Au3SiP7 (P21/m) | r2SCAN | E above hull: 31 meV per atom | atomisation energy per atom: 3.64 eV/atom | DOS at the Fermi level: 0.02 per eV per atom | unenhanced Sommerfeld coefficient γ: 0.6 mJ/(mol K²) | crystallographic density D_x: 6.94 g/cm^3 | ΔH_f (incl. SOC): -0.138 eV/atom
TiSbCO5 (C2/m) | PET-MAD, harmonic, at constant volume, on a structure that the potential relaxed and DFT didn't | harmonic vibrational heat capacity at T = 298 K using a machine-learning force field (MLFF): 140.8 J/(mol K)
kyawthuite (BiSbO4) | r2SCAN | vibrational entropy at 50 K: 11.4 J/(mol K) | vibrational entropy at 100 K: 35.4 J/(mol K) | vibrational entropy at 200 K: 84.6 J/(mol K) | vibrational entropy at 298 K: 126.0 J/(mol K) | vibrational entropy at 600 K: 215.4 J/(mol K) | vibrational entropy at 1000 K: 288.6 J/(mol K)
orthorhombic MgZn2Ga3 (Cmmm) | r2SCAN | E above hull: 90 meV per atom | atomisation energy per atom: 2.19 eV/atom | DOS at the Fermi level: 0.30 per eV per atom | unenhanced Sommerfeld coefficient γ: 4.32 mJ/(mol K²) | crystallographic density D_x: 6.09 g/cm^3
Na4MnSn3S8 (R-3m) | r2SCAN | E above hull: 50 meV per atom | atomisation energy per atom: 3.49 eV/atom | DOS at the Fermi level: 0.28 per eV per atom | unenhanced Sommerfeld coefficient γ: 10.6 mJ/(mol K²) | crystallographic density D_x: 3.75 g/cm^3 | ΔH_f (incl. SOC): -0.922 eV/atom
PdSn3P4 (I-42m) | PBEsol+DMFT | electronic specific-heat coefficient γ: 0.648 mJ/(mol K²)
Pd-substituted Pt13In9 (6 of 13 Pt sites) | r2SCAN | volumetric change from elements to compound: -11.1 % | formation energy: -0.589 eV/atom | energy above the convex hull of competing phases: -0.0015 eV/atom
tetragonal Ag2BeSnSe4 (I-42m) | r2SCAN+rVV10 | constant-volume heat capacity at 50 K: 80.0 J/(mol K) | constant-volume heat capacity at 100 K: 132.8 J/(mol K) | constant-volume heat capacity at 200 K: 172.8 J/(mol K) | constant-volume heat capacity at 298 K: 185.6 J/(mol K) | constant-volume heat capacity at 600 K: 196.0 J/(mol K) | constant-volume heat capacity at 1000 K: 198.4 J/(mol K)
monoclinic SnSiF6 (C2/c) | r2SCAN | constant-volume heat capacity at 50 K: 40.0 J/(mol K) | constant-volume heat capacity at 100 K: 75.2 J/(mol K) | constant-volume heat capacity at 200 K: 126.4 J/(mol K) | constant-volume heat capacity at 298 K: 155.2 J/(mol K) | constant-volume heat capacity at 600 K: 185.6 J/(mol K) | constant-volume heat capacity at 1000 K: 194.4 J/(mol K)
hexagonal Ce2Zn6Ge3 (P-62m) | r2SCAN | E above hull: 0.0 meV per atom | atomisation energy per atom: 3.06 eV/atom | DOS at the Fermi level: 0.16 per eV per atom | unenhanced Sommerfeld coefficient γ: 4.1 mJ/(mol K²) | crystallographic density D_x: 7.15 g/cm^3
tetragonal LaPt2GaGe (P4/nmm) | r2SCAN | E above hull: 1 meV per atom | atomisation energy per atom: 5.46 eV/atom | DOS at the Fermi level: 0.54 per eV per atom | unenhanced Sommerfeld coefficient γ: 6.40 mJ/(mol K²) | crystallographic density D_x: 11.45 g/cm^3 | ΔH_f (incl. SOC): -1.044 eV/atom
monoclinic AuCrS4 (P2/m) | r2SCAN | constant-volume heat capacity at 50 K: 26.4 J/(mol K) | constant-volume heat capacity at 100 K: 67.2 J/(mol K) | constant-volume heat capacity at 200 K: 115.2 J/(mol K) | constant-volume heat capacity at 298 K: 132.0 J/(mol K) | constant-volume heat capacity at 600 K: 144.6 J/(mol K) | constant-volume heat capacity at 1000 K: 148.2 J/(mol K)